Q: What does revPBE give for A15 Zr3Au?
A: The unit cell volume (Z = 2) is 171.1 Å³.

Task: estimate the DFT (PBEsol) result for Ca2PtSi (P21/m).
Answer: unit cell volume 190.7 Å³ and number of formula units Z 2

Q: What does PET-MAD-S 1.6 (machine-learned potential) give for BaIr2Sn2 (P4/nmm, no. 129)?
A: The unit cell volume (10 atoms) is 233.8 Å³.

Task: estimate the r2SCAN meta-GGA result for LiNbSiO5 (Pnma).
Answer: unit cell volume 369.0 Å³ and number of atoms in the cell 32

Task: estimate the r2SCAN meta-GGA result for cadmium diarsenide (CdAs2) (P21/c, no. 14).
Answer: unit cell volume 660.8 Å³ and number of formula units Z 8

Task: estimate the PET-MAD-S 1.6 (machine-learned potential) result for wurtzite magnesium telluride (P63mc, no. 186).
Answer: unit cell volume 135.3 Å³, number of atoms in the cell 4 and volume per atom 33.82 Å³

Q: What does DFT (PBEsol) give for SrCaIrAuIn4 (P1)?
A: The unit cell volume (16 atoms) is 372.7 Å³.

Q: What does DFT (PBEsol) give for Cu2Cr3SbS8 (R-3m, no. 166)?
A: The unit cell volume (hexagonal axes, 42 atoms) is 725.5 Å³.

Task: estimate the r2SCANh result for ZnGaBS4 (P222).
Answer: unit cell volume 127.3 Å³ and number of atoms in the cell 7

Q: What does r2SCAN meta-GGA give for SrTi3O7 (P21/m)?
A: The unit cell volume (Z = 2) is 268.0 Å³ and the volume per atom is 12.18 Å³.

Task: estimate the PET-OMat-S (machine-learned potential) result for Cr3CuZn4 (Im-3m, no. 229).
Answer: unit cell volume (16 atoms) 227.5 Å³

Task: estimate the DFT (PBE) result for Nb4Te3 (R-3m).
Answer: unit cell volume (hexagonal axes, Z = 3) 462.8 Å³ and volume per atom 22.04 Å³

Q: What does r2SCAN meta-GGA give for Nb4C2SbP (P-6m2, no. 187)?
A: The unit cell volume (Z = 1) is 118.2 Å³.

Q: What does DFT (PBEsol) give for ordered Sn0.875Si0.125 (P-43m, no. 215)?
A: The unit cell volume (8 atoms) is 262.2 Å³ and the volume per atom is 32.77 Å³.

Q: What does SevenNet-0 (machine-learned potential) give for W2Mo3 (C2/m)?
A: The unit cell volume is 160.8 Å³ and the number of atoms in the cell is 10.

Q: What does r2SCAN meta-GGA give for magnesium monosulfide (MgS) (P3m1, no. 156)?
A: The unit cell volume (Z = 14) is 635.3 Å³.

Task: estimate the vdW-DF3-opt2 result for CuAgSn (P63/mmc, no. 194).
Answer: unit cell volume 111.6 Å³, number of formula units Z 2 and volume per atom 18.60 Å³

Task: estimate the SevenNet-0 (machine-learned potential) result for Cu2ScGaO4 (Imm2).
Answer: unit cell volume 393.1 Å³, number of formula units Z 4 and volume per atom 12.28 Å³

Task: estimate the HSE06 hybrid DFT result for Cd3HgTe4 (Pc, no. 7).
Answer: unit cell volume 565.5 Å³ and number of formula units Z 2

Task: estimate the DFT-LDA result for Cd2PI (P3m1, no. 156).
Answer: unit cell volume 118.4 Å³ and number of formula units Z 1

Task: estimate the r2SCAN meta-GGA result for NbRhP2 (Pnma, no. 62).
Answer: unit cell volume (16 atoms) 234.1 Å³

Task: estimate the DFT (PBE) result for VMnFeSi (F-43m).
Answer: unit cell volume 177.9 Å³ and number of atoms in the cell 16

Task: estimate the r2SCAN meta-GGA result for AgIn3As2Te2 (P-4m2, no. 115).
Answer: unit cell volume 249.5 Å³ and number of formula units Z 1

Task: estimate the r2SCAN meta-GGA result for MgZrRh (P4/nmm, no. 129).
Answer: unit cell volume (6 atoms) 109.2 Å³

Q: What does r2SCAN meta-GGA give for CaRh6SbAs3 (P-6m2, no. 187)?
A: The unit cell volume is 178.5 Å³, the number of atoms in the cell is 11 and the volume per atom is 16.23 Å³.

Q: What does r2SCAN meta-GGA give for Cu2GeO3 (Imm2, no. 44)?
A: The unit cell volume (Z = 2) is 142.1 Å³.

Q: What does OFR2 give for TaV3Ga2C2 (P3m1, no. 156)?
A: The unit cell volume is 98.63 Å³ and the number of formula units Z is 1.

Q: What does r2SCAN+U give for Ra2CePtO6 (P-3m1, no. 164)?
A: The unit cell volume is 480.6 Å³, the number of atoms in the cell is 30 and the volume per atom is 16.02 Å³.

Task: estimate the rigid-ion Morse (force field) result for wurtzite MgO (P63mc).
Answer: unit cell volume 48.24 Å³ and number of formula units Z 2

Q: What does DFT (PBE) give for RhAuPb4 (I422, no. 97)?
A: The unit cell volume is 300.8 Å³, the number of formula units Z is 2 and the volume per atom is 25.07 Å³.

Task: estimate the PET-OMAD-S (machine-learned potential) result for NbPt2 (I4/mmm).
Answer: unit cell volume (6 atoms) 95.68 Å³

Q: What does DFT (PBE) give for trigonal trimagnesium diantimonide?
A: The unit cell volume (Z = 1) is 132.6 Å³.